DFT results

formula; symmetry; case; functional; result
(110)-oriented brownmillerite-type Ca₂MnAlO₅ surface; -; top layer Mn, then CaO and, on the other side, top layer CaO, then 2 O; r²SCAN; "mean surface energy 1.54 J/m²; mean tensile surface stress averaged over directions 0.7 N/m"
(210)-oriented PtPb₃Bi surface; P4₂/mnm; top layer half a plane of Pb, then Bi, half a plane of Pb, Pt, Pb, Pb, Pb and 2 Pb and, on the other side, top layer Pb, then 2 Pb, Bi, half a plane of Pb, Bi, Pt, Pt, half a plane of Pb and Bi; r2SCAN+rVV10; "mean surface energy 0.54 J/m²; mean tensile surface stress averaged over directions 0.9 N/m"
(101̄1)-oriented PuS surface; R3̄m; top layer S, then Pu and, on the other side, top layer Pu, then S; r²SCAN; "mean surface energy 1.62 J/m²; mean tensile surface stress averaged over directions 0.0 N/m"
(101̄1)-oriented MnCo₃ surface; P6̄m2; top layer Mn, then Co and, on the other side, top layer Co, then Co and Co; r²SCAN; "mean surface energy 1.96 J/m²; mean tensile surface stress averaged over directions 0.4 N/m"
(001)-oriented Fe₂B surface; Fddd; top layer 2 Fe, then Fe and, on the other side, top layer Fe, then 2 B; r²SCAN; "mean surface energy 3.00 J/m²; mean tensile surface stress averaged over directions 2.2 N/m"
(010)-oriented C₁₄H₁₆N₂O₈Zn surface; P1̄; top layer half a plane of H, then 2 H and O and, on the other side, top layer half a plane of H, then O and CH; r2SCAN+rVV10; "mean surface energy 0.33 J/m²; filled surface states above valence top 0.33 eV; mean tensile surface stress averaged over directions 0.8 N/m"
(0001)-oriented Y₃Mg₃AgAu₂ surface; P6̄2m; top layer Mg₃Au₂, then Y₃Ag and, on the other side, top layer Y₃Ag, then Mg₃Au₂; r²SCAN; "mean surface energy 1.11 J/m²; mean tensile surface stress averaged over directions 1.0 N/m"
BaNi9P5; P63/mmc; (10-11) surface, ending in Ni over 2 Ni and, on the other side, ending in P over Ni; r²SCAN; "mean surface energy 1.51 J/m²; mean tensile surface stress averaged over directions 0.6 N/m"
Ba2InNbO6; Fm-3m; (100) surface, ending in InNbO4 over O and, on the other side, ending in O over 2 Ba; r²SCAN; "mean surface energy 1.15 J/m²; filled surface states above valence top 0.61 eV; empty surface states below conduction bottom 0.64 eV; mean tensile surface stress averaged over directions 2.1 N/m"
(113)-oriented Ag₂CdSiTe₂Se₂ surface; Fmm2; top layer Ag, then Se and, on the other side, top layer Te, then Si; r2SCAN+rVV10; "mean surface energy 0.40 J/m²; mean tensile surface stress averaged over directions 0.5 N/m"
(111)-oriented Sr₂YbReO₆ surface; Fm3̄m; top layer SrO₃, then Re and, on the other side, top layer Yb, then SrO₃; r²SCAN; "mean surface energy 1.25 J/m²; mean tensile surface stress averaged over directions 1.9 N/m"
Ni2CuAl; P4/mmm; (001) surface, ending in CuAl over 2 Ni and, on the other side, ending in 2 Ni over CuAl; r²SCAN; "mean surface energy 2.49 J/m²; mean tensile surface stress averaged over directions 2.2 N/m"